DFT results

- hexagonal CuPt6CaB2 (space group P6/mmm, #191): DFT-r2SCAN Ca-3d N(E_F) per eV per Ca atom 0.15, Pt-5d N(E_F) per eV per Pt atom 0.28, Cu-3d N(E_F) per eV per Cu atom 0.096, B-2p N(E_F) per eV per B atom 0.16
- hexagonal SnAgTm (space group P6_3mc, #186): DFT-r2SCAN Tm-5d N(E_F) per eV per Tm atom 0.23, Ag-4d N(E_F) per eV per Ag atom 0.026, Sn-5s N(E_F) per eV per Sn atom 0.004, Sn-5p N(E_F) per eV per Sn atom 0.078
- rhombohedral ZrPu3Rb4S8 (space group R-3m, #166): r2SCAN+rVV10 Pu-6d N(E_F) per eV per Pu atom 0.31, Pu-5f N(E_F) per eV per Pu atom 1.98, Zr-4d N(E_F) per eV per Zr atom 0.98, S-3p N(E_F) per eV per S atom 0.045
- tetragonal GaPdV2 (space group P4/mmm, #123): DFT-r2SCAN V-3d N(E_F) per eV per V atom 0.63, Pd-4d N(E_F) per eV per Pd atom 0.24, Ga-4s N(E_F) per eV per Ga atom 0.018, Ga-4p N(E_F) per eV per Ga atom 0.21
- monoclinic RuTl3K3O8 (space group C2/m, #12): DFT-r2SCAN Tl-6s N(E_F) per eV per Tl atom 0.072, Tl-6p N(E_F) per eV per Tl atom 0.014, Ru-4d N(E_F) per eV per Ru atom 0.82, O-2p N(E_F) per eV per O atom 0.056
- triclinic Ga2Ni13 (space group P-1, #2): DFT-r2SCAN Ni-3d N(E_F) per eV per Ni atom 1.06, Ga-4s N(E_F) per eV per Ga atom 0.068, Ga-4p N(E_F) per eV per Ga atom 0.20
- hexagonal Cu3SrS3 (space group P6_3/m, #176): DFT-r2SCAN Sr-4d N(E_F) per eV per Sr atom 0.067, Cu-3d N(E_F) per eV per Cu atom 0.38, S-3p N(E_F) per eV per S atom 0.36
- tetragonal GaNi4La2Sb3 (space group P-4m2, #115): DFT-r2SCAN La-5d N(E_F) per eV per La atom 0.50, La-4f N(E_F) per eV per La atom 0.092, Ni-3d N(E_F) per eV per Ni atom 0.50, Ga-4s N(E_F) per eV per Ga atom 0.071, Ga-4p N(E_F) per eV per Ga atom 0.30, Sb-5s N(E_F) per eV per Sb atom 0.026
- rhombohedral Ni4MgSc3 (space group R-3m, #166): DFT-r2SCAN Sc-3d N(E_F) per eV per Sc atom 0.56, Ni-3d N(E_F) per eV per Ni atom 0.48
- HfPtCuAl (space group F-43m): DFT-r2SCAN Hf-5d N(E_F) per eV per Hf atom 0.61, Pt-5d N(E_F) per eV per Pt atom 0.19, Cu-3d N(E_F) per eV per Cu atom 0.14, Al-3p N(E_F) per eV per Al atom 0.23
- rhombohedral MoVTa3Se10 (space group R3m, #160): r2SCAN+rVV10 Ta-5d N(E_F) per eV per Ta atom 1.02, V-3d N(E_F) per eV per V atom 0.26, Mo-4d N(E_F) per eV per Mo atom 0.11, Se-4p N(E_F) per eV per Se atom 0.11
- cubic ZnAgCuZr (space group F-43m, #216): DFT-r2SCAN Zr-4d N(E_F) per eV per Zr atom 0.98, Cu-3d N(E_F) per eV per Cu atom 0.076, Ag-4d N(E_F) per eV per Ag atom 0.097, Zn-3d N(E_F) per eV per Zn atom 0.014
- orthorhombic Sn2Al2GaRhSc3 (space group Amm2, #38): DFT-r2SCAN Sc-3d N(E_F) per eV per Sc atom 0.55, Rh-4d N(E_F) per eV per Rh atom 0.22, Ga-4s N(E_F) per eV per Ga atom 0.025, Ga-4p N(E_F) per eV per Ga atom 0.14, Al-3p N(E_F) per eV per Al atom 0.13, Sn-5s N(E_F) per eV per Sn atom 0.009
- monoclinic CuTlSbTe3 (space group P2_1/m, #11): r2SCAN+rVV10 Te-5p N(E_F) per eV per Te atom 0.50
- tetragonal ZnTi2Hf (space group P4/mmm, #123): DFT-r2SCAN Hf-5d N(E_F) per eV per Hf atom 0.68, Ti-3d N(E_F) per eV per Ti atom 1.05, Zn-3d N(E_F) per eV per Zn atom 0.017
- rhombohedral Mo6ScS8 (space group R-3, #148): DFT-r2SCAN Sc-3d N(E_F) per eV per Sc atom 0.21, Mo-4d N(E_F) per eV per Mo atom 0.54, S-3p N(E_F) per eV per S atom 0.15
- tetragonal AlFe2Ge (space group P4/mmm, #123): DFT-r2SCAN Fe-3d N(E_F) per eV per Fe atom 1.18, Al-3p N(E_F) per eV per Al atom 0.098, Ge-4s N(E_F) per eV per Ge atom 0.018, Ge-4p N(E_F) per eV per Ge atom 0.23
- La2Mo2N5 (space group P4/mmm): DFT-r2SCAN La-5d N(E_F) per eV per La atom 0.089, La-4f N(E_F) per eV per La atom 0.060, Mo-4d N(E_F) per eV per Mo atom 0.57, N-2p N(E_F) per eV per N atom 0.099
- monoclinic Ga2AgMg6 (space group C2/m, #12): DFT-r2SCAN Ag-4d N(E_F) per eV per Ag atom 0.028, Ga-4s N(E_F) per eV per Ga atom 0.077, Ga-4p N(E_F) per eV per Ga atom 0.41
- tetragonal Al2MnTa (space group P4mm, #99): DFT-r2SCAN Ta-5d N(E_F) per eV per Ta atom 0.66, Mn-3d N(E_F) per eV per Mn atom 0.52, Al-3p N(E_F) per eV per Al atom 0.17
- tetragonal Al3RhTi12 (space group P4/mmm, #123): DFT-r2SCAN Ti-3d N(E_F) per eV per Ti atom 1.19, Rh-4d N(E_F) per eV per Rh atom 0.50, Al-3p N(E_F) per eV per Al atom 0.14
- tetragonal SnGa5In (space group P4/mmm, #123): DFT-r2SCAN In-5s N(E_F) per eV per In atom 0.14, In-5p N(E_F) per eV per In atom 0.17, Ga-4s N(E_F) per eV per Ga atom 0.11, Ga-4p N(E_F) per eV per Ga atom 0.28, Sn-5s N(E_F) per eV per Sn atom 0.067, Sn-5p N(E_F) per eV per Sn atom 0.47
- tetragonal GaCuLaGe2 (space group I-4m2, #119): DFT-r2SCAN Ge-4p N(E_F) per eV per Ge atom 0.34
- orthorhombic Ir3Y2Ge5 (space group Ibam, #72): DFT-r2SCAN Y-4d N(E_F) per eV per Y atom 0.42, Ir-5d N(E_F) per eV per Ir atom 0.34, Ge-4s N(E_F) per eV per Ge atom 0.033, Ge-4p N(E_F) per eV per Ge atom 0.23
- tetragonal BiGa3Au4La2 (space group P-4m2, #115): DFT-r2SCAN La-5d N(E_F) per eV per La atom 0.79, La-4f N(E_F) per eV per La atom 0.11, Au-5d N(E_F) per eV per Au atom 0.11, Ga-4s N(E_F) per eV per Ga atom 0.068, Ga-4p N(E_F) per eV per Ga atom 0.47, Bi-6s N(E_F) per eV per Bi atom 0.056
- rhombohedral Rh4ZrMgSc2 (space group R-3m, #166): DFT-r2SCAN Sc-3d N(E_F) per eV per Sc atom 0.22, Zr-4d N(E_F) per eV per Zr atom 0.32, Rh-4d N(E_F) per eV per Rh atom 0.19
- LaMg8 (space group I4/mmm): DFT-r2SCAN La-5d N(E_F) per eV per La atom 0.90, La-4f N(E_F) per eV per La atom 0.057
- tetragonal Ca7Sb3O2 (space group I4/mmm, #139): DFT-r2SCAN Ca-3d N(E_F) per eV per Ca atom 0.43, Sb-5s N(E_F) per eV per Sb atom 0.003, Sb-5p N(E_F) per eV per Sb atom 0.045, O-2p N(E_F) per eV per O atom 0.016
- tetragonal GaTi4Ge7 (space group I-4m2, #119): DFT-r2SCAN Ti-3d N(E_F) per eV per Ti atom 0.48, Ga-4s N(E_F) per eV per Ga atom 0.006, Ga-4p N(E_F) per eV per Ga atom 0.065, Ge-4s N(E_F) per eV per Ge atom 0.006, Ge-4p N(E_F) per eV per Ge atom 0.067
- TaV8W3 (space group P3m1): DFT-r2SCAN Ta-5d N(E_F) per eV per Ta atom 0.26, V-3d N(E_F) per eV per V atom 0.54, W-5d N(E_F) per eV per W atom 0.30
- monoclinic Au5Pd5Mn2 (space group C2/m, #12): DFT-r2SCAN Mn-3d N(E_F) per eV per Mn atom 0.13, Pd-4d N(E_F) per eV per Pd atom 0.25, Au-5d N(E_F) per eV per Au atom 0.072
- La4SiSbN (space group Cmcm): r2SCAN+rVV10 La-5d N(E_F) per eV per La atom 0.74, La-4f N(E_F) per eV per La atom 0.077, Si-3p N(E_F) per eV per Si atom 0.20, Sb-5s N(E_F) per eV per Sb atom 0.005, Sb-5p N(E_F) per eV per Sb atom 0.067, N-2p N(E_F) per eV per N atom 0.085